compound, symmetry, theory, entropy at 298.15 K [J/(mol K)]
TaPt, P4/mmm, GGA-PBEsol, 75.66
hexagonal trisodium phosphide (Na3P), P63/mmc, GGA-PBEsol, 144.48
AuPt2, P-3m1, GGA-PBEsol, 128.46
HfRu2Ge, P4/mmm, PET-OMAD-S (machine-learned potential), 126.92
yttrium orthoscandate (YScO3), R3c, GGA-PBEsol, 93.85
MgCuP, P4/nmm, PET-OMAD-S (machine-learned potential), 89.73
Ti2Sn, P63/mmc, GGA-PBEsol, 95.25
CdAlSbS, R3m, PET-OMAD-S (machine-learned potential), 139.64